Simulation summary

Al3AsP2 (space group No. 156)
functional: PBE
unit cell volume (Z = 1): 130.3 Å³
volume per atom: 21.72 Å³

O3VY (space group No. 62)
functional: r2SCAN
unit cell volume (20 atoms): 223.2 Å³